Calculated properties

- HfZrO4 [Pc], Sc on Hf's site next to Y on Zr's site, an ordered alloy: HSE06 hybrid DFT metastable (−1/0) thermodynamic transition level above the valence band edge 1.19 eV, metastable (−1/0) thermodynamic transition level below the conduction band edge 4.40 eV, metastable (−2/−1) thermodynamic transition level above the valence band edge 0.94 eV, metastable (−2/−1) thermodynamic transition level below the conduction band edge 4.65 eV
- wurtzite BeO [P6₃mc, #186], F–vacancy complex (F_O–V_Be): r2SCAN meta-GGA metastable (−3/−2) thermodynamic transition level above the valence band edge 7.68 eV
- zinc-blende InP [F4̄3m, #216], O–Si complex (O_P–Si_In): HSE06 hybrid DFT metastable (+1/+2) thermodynamic transition level above the valence band edge 1.03 eV, metastable (+1/+2) thermodynamic transition level below the conduction band edge 0.33 eV, metastable (0/+1) thermodynamic transition level above the valence band edge 0.56 eV, metastable (0/+1) thermodynamic transition level below the conduction band edge 0.79 eV
- zinc-blende GaP [F4̄3m, #216], S–vacancy complex (S_P–V_P): r2SCAN meta-GGA (remark: S_P–v_P can rearrange into a lower defect) metastable (+1/+2) thermodynamic transition level above the valence band edge 0.58 eV
- baddeleyite-type HfO₂, In–Sr complex (In_Hf–Sr_Hf): HSE06 hybrid DFT (remark: the host may rearrange around In_Hf–Sr_Hf(0)) metastable (0/+1) thermodynamic transition level above the valence band edge 0.01 eV, metastable (0/+1) thermodynamic transition level below the conduction band edge 5.68 eV
- rutile GeO2 [P42/mnm], N on O's site next to N on O's site: r2SCAN meta-GGA metastable (+1/+2) thermodynamic transition level above the valence band edge 0.62 eV, metastable (0/+1) thermodynamic transition level above the valence band edge 0.13 eV
- HfSiO4 [I41/amd], N on O's site next to Y on Hf's site: r2SCAN meta-GGA (remark: the host may rearrange around N_O–Y_Hf(+1)) metastable (+1/+2) thermodynamic transition level above the valence band edge -0.05 eV
- β-Si₃N₄ [P6₃/m, #176], vacancy–H complex (V_N–Hᵢ): HSE06 hybrid DFT (remark: the host may rearrange around v_N–H_i(0)) metastable (0/+1) thermodynamic transition level above the valence band edge 1.01 eV, metastable (0/+1) thermodynamic transition level below the conduction band edge 4.76 eV, metastable (−1/0) thermodynamic transition level above the valence band edge 4.73 eV, metastable (−1/0) thermodynamic transition level below the conduction band edge 1.05 eV
- hexagonal La₂O₃ [P3̄m1, #164], N–N complex (N_O–N_O): HSE06 hybrid DFT (remark: a level of N_O–N_O may be missing) metastable (−1/0) thermodynamic transition level above the valence band edge 3.28 eV, metastable (−1/0) thermodynamic transition level below the conduction band edge 2.03 eV, metastable (−2/−1) thermodynamic transition level above the valence band edge 2.46 eV, metastable (−2/−1) thermodynamic transition level below the conduction band edge 2.85 eV
- BN [F-43m], C on B's site next to S on N's site: HSE06 hybrid DFT (remark: C_B–S_N(-2) can rearrange into a lower defect; C_B–S_N(-2) has rearranged away from the named sites; C_B–S_N can rearrange into a lower defect) metastable (−2/−1) thermodynamic transition level above the valence band edge 5.36 eV, metastable (−2/−1) thermodynamic transition level below the conduction band edge 0.43 eV
- Ga1 In1 O4 Zn1 [P2/m, #10], vacancy–H complex (V_Zn–Hᵢ), ordered alloy phase: HSE06 hybrid DFT metastable (−1/0) thermodynamic transition level above the valence band edge 0.73 eV, metastable (−1/0) thermodynamic transition level below the conduction band edge 2.25 eV
- monoclinic Ga₂O₃, S–Zr complex (S_O–Zr_Ga): r2SCAN meta-GGA (remark: S_O–Zr_Ga(+5) may not be converged; the host may rearrange around S_O–Zr_Ga(+5)) metastable (+4/+5) thermodynamic transition level above the valence band edge 0.39 eV